Computed values

When Ba3NpZr2O9 (P-3m1, #164) is calculated with r2SCAN+U, the sizes of spin moments (with spin-orbit coupling, Np) is 2.44 μB.
When CuAu-ordered In0.5Ga0.5P (P-4m2, #115) (-2.4% biaxial strain in the (001) plane) is calculated with PBEsol (remark: doubtful), the mean electronic relative permittivity is 11.16 and the long-wavelength refractive index (mean over directions) is 3.340.
When Ba2CdS3 (Pnma, #62) is calculated with HSE06, the calculated band gap is 3.16 eV.
When Sr5N2S2 (C2/m) is calculated with r2SCAN and r2SCAN+rVV10, the highest polar longitudinal frequency is 430 cm-1.
We ran r2SCAN on Sc5Te2 (Cmcm) and found that its elastic constant (C11) is 90.4 GPa, its elastic constant (C12) is 47.5 GPa, its elastic constant (C13) is 64.4 GPa, its elastic constant (C22) is 140 GPa, its elastic constant (C23) is 44.1 GPa and its elastic constant (C33) is 91.3 GPa.
We ran HSE06 on C4H12N2O10P2V2 (P2_1/c, #14) and found that its calculated least direct gap is 3.94 eV.
When substitutional Te on the I site (Te_I) in Cs2LiCrI6 (P-3m1, #164) (1 in 18) is calculated with r2SCAN, the lattice constant a is 8.214 Å, the lattice constant c is 7.011 Å, the mean distance from the doped site to its 2 nearest neighbours is 2.810 Å and the change in volume per atom is 0.201 %.
When Rb2LiGaBr6 (Fm-3m, #225) is calculated with r2SCAN+rVV10, the nearest neighbours (Ga–Br) is 2.54 Å, the nearest neighbours (Li–Br) is 2.70 Å and the nearest neighbours (Rb–Br) is 3.70 Å.
We ran r2SCAN with HSE06 band edges on Sm on Ba's site in BaGeTeO6 (P312) and found that its unpaired electrons outside 4f shells (charge +1) is 0.00, its unpaired electrons outside 4f shells (charge 0) is 1 and its unpaired electrons outside 4f shells (charge -1) is 0.00.
We ran r2SCAN with HSE06 band edges on antisite Ga on the Sr sublattice (Ga_Sr) in Sr2GaTaO6 (I4/m, #87) and found that its zero phonon line (electron capture at charge 0) is 2.96 eV, its relaxation energy (electron capture at charge 0) is 1.83 eV, its mean phonon energy (electron capture at charge 0) is 45 meV, its lower bound on the Huang Rhys factor (electron capture at charge 0) is 40.6, its classical barrier to nonradiative capture (electron capture at charge 0) is 0.17 eV and its emission peak if radiative (electron capture at charge 0) is 1.12 eV.
We ran r2SCAN+rVV10 on amorphous (HfO2)0.703(Al2O3)0.099(ZrO2)0.198 (remark: a learned potential made the glass) and found that its density is 7.96 g/cm³.
When LaY2AlN (P4/mmm, #123) is calculated with r2SCAN, the field gradient Vzz (Al) is 0.74 ×10²¹ V/m², the field gradient's asymmetry (Al) is 0.00, the quadrupole coupling size (Al) is 2.63 MHz, the highest NQR line (Al) is 0.789 MHz, the field gradient Vzz (N) is -1.40 ×10²¹ V/m² and the field gradient's asymmetry (N) is 0.00.
When Cs8O3I2 (C2/m, #12) is calculated with r2SCAN+rVV10, the calculated band gap is 1.28 eV.
We ran PBEsol on LiLa2NbO6 (P2_1/c, #14) and found that its lowest optical phonon at the zone centre (negative if imaginary) is 68.95 cm⁻¹.
We ran r2SCAN on CaMnNiGe2 (I-4m2, #119) and found that its nearest neighbours (Mn–Ge) is 2.45 Å, its nearest neighbours (Ni–Ge) is 2.45 Å and its nearest neighbours (Ca–Ge) is 3.12 Å.
When ScFe4Zn (F-43m, #216) is calculated with r2SCAN, the formation energy is -0.03 eV per atom.
We ran r2SCAN on SmCoSi3 (I4mm, #107) and found that its states at the Fermi level per eV per atom of its element (Sm 5d) is 0.24, its states at the Fermi level per eV per atom of its element (Co 3d) is 0.47 and its states at the Fermi level per eV per atom of its element (Si 3p) is 0.21.
When Zn(N3)2 (C2, #5) is calculated with r2SCANh, the formation energy is 0.42 eV per atom. Experiment gives Zn(N3)2 (phase not stated) a formation enthalpy of 50.8 kcal/mol.
When Y12Ni5In (Immm, #71) is calculated with r2SCAN, the width of hyperbolic range is 0.00 eV and the mean interband ε2 from 800 to 2500 nm is 37.
We ran r2SCAN on Ta2Ni3S8 (Pbam, #55) (at 300 K) and found that its lattice thermal conductivity is 17 W/(m K), its isotopically pure lattice thermal conductivity is 17 W/(m K), its lattice thermal conductivity in 100 nm grains is 8.3 W/(m K), its lattice thermal diffusivity is 8.6 mm²/s, its isochoric heat capacity is 1.91 MJ/(m³ K) and its heat capacity weighted anharmonic linewidth percent of frequency is 0.63.
When BiSb3P4Se4 (P1, #1) (on the lattice of BiSb3P4S4) is calculated with rVV10, the lowest optical phonon at the zone centre (negative if imaginary) is 25.39 cm⁻¹.
When Zr4Co2Ga5 (P2/m) is calculated with r2SCAN, the resistivity times mean free path along worst axis is 46.1 ×10⁻¹⁶ Ω m².
When a Zn vacancy defect (v_Zn) in Mg2CdZnSe4 (I-42m, #121) is calculated with r2SCAN+rVV10 with HSE06 band edges (remark: further charges may be stable), the zero phonon line (electron capture at charge -1) is 1.16 eV, the relaxation energy (electron capture at charge -1) is 0.48 eV, the mean phonon energy (electron capture at charge -1) is 24 meV, the lower bound on the Huang Rhys factor (electron capture at charge -1) is 19.8, the classical barrier to nonradiative capture (electron capture at charge -1) is 0.24 eV and the emission peak if radiative (electron capture at charge -1) is 0.68 eV.
We ran PBEsol on PbCO2Cl (C2/m) (-2% biaxial strain in the (010) plane) and found that its lowest optical phonon at the zone centre (negative if imaginary) is 36.81 cm⁻¹, its mean electronic relative permittivity is 4.843 and its long-wavelength refractive index (mean over directions) is 2.201.
We ran HSE06 on a P–Si defect pair (P_N–Si_Ga) in GaN and found that its net spin moment (charge +1) is 0 μB.
When Ca4MgIr (C2/c) is calculated with r2SCAN (remark: elastically unstable), the elastic constant (C46) is 4.1 GPa.
When Zn2MnWN4 (I-42m) is calculated with r2SCAN, the hole mass (in the ab plane) is 0.98 m_e and the hole mass (along c) is 1.0 m_e.
We ran r2SCAN+U on Fe7Ti5O18 (P1) and found that its bulk modulus is 189 GPa.
We ran HSE06 on LaSiAs3 (Pbca, #61) and found that its calculated band gap is 0.00 eV.
We ran r2SCAN on the 119Sn Mössbauer spectrum of La3Ga5SnO14 (P321) and found that its isomer shift against CaSnO3 or SnO2 (Sn) is 0.11 mm/s, its quadrupole splitting (Sn) is 0.38 mm/s, its field gradient Vzz (Sn) is -4.55 ×10²¹ V/m² and its field gradient's asymmetry (Sn) is 0.00.
We ran r2SCAN with spin–orbit coupling on Na3Cd2SbO6 (C2/m) and found that its valence spin splitting is 0.00 meV, its valence spin splitting coefficient α is 0.00 eV Å, its conduction spin splitting is 0.00 meV and its conduction spin splitting coefficient α is 0.00 eV Å.
When CuScTi11O24 (P-1, #2) is calculated with r2SCAN+U, the volume is 11.5 Å³ per atom.